Simulation summary

| Compound | Space group | Method | Result |
|---|---|---|---|
| Mo₂Nb₂CAs₃ | P3m1 | GGA-PBEsol | unit cell volume 118.4 Å³; number of atoms in the cell 8 |
| H3PO4 | Cm | rev-vdW-DF2 | unit cell volume (16 atoms) 146.5 Å³ |
| PbCdTe2 | P-6m2 | DFT-LDA | unit cell volume (8 atoms) 303.7 Å³ |
| CrZrGe₂ | Pbam | r²SCAN | unit cell volume 795.8 Å³; number of formula units Z 12; volume per atom 16.58 Å³ |
| Ca₂AsPS₆ | R3 | HSE06+D3 | unit cell volume (hexagonal axes) 752.7 Å³; number of atoms in the cell 30 |
| beta-Sn₂Hg₃K₂S₈ | - | r²SCAN+D3(BJ) | unit cell volume (Z = 2) 820.0 Å³ |
| SnMg₆O₈ | Fm-3m | MACE-MPA-0 (machine-learned potential) | unit cell volume (60 atoms) 651.8 Å³; volume per atom 10.86 Å³ |
| GaAl₃Nb₄Zr₄ | Amm2 | HSE12s | unit cell volume 460.2 Å³; number of formula units Z 2 |
| CoIr2 | Immm | r²SCAN | unit cell volume (6 atoms) 79.02 Å³ |
| cubic perovskite lanthanum aluminate | - | PBE+D3 | unit cell volume (5 atoms) 54.69 Å³; volume per atom 10.94 Å³ |
| ordered Cd₀.₈Zn₀.₂S | I-4 | r²SCAN+rVV10 | unit cell volume 475.0 Å³; number of atoms in the cell 20 |
| GaPb | R-3m | PET-MAD-S 1.6 (machine-learned potential) | unit cell volume (hexagonal axes, Z = 3) 157.2 Å³; volume per atom 26.20 Å³ |
| TaS2 | Cm | r²SCAN+D3(BJ)-ATM+SOC | unit cell volume (6 atoms) 117.8 Å³ |
| manganese(II) fluoride | P-31m | r²SCANh | unit cell volume 114.2 Å³; number of atoms in the cell 9 |
| hexagonal InNi₃ | - | r²SCAN | unit cell volume (Z = 2) 101.3 Å³ |
| HgRuPBi | R3m | SevenNet-0 (machine-learned potential) | unit cell volume (hexagonal axes, Z = 3) 272.8 Å³ |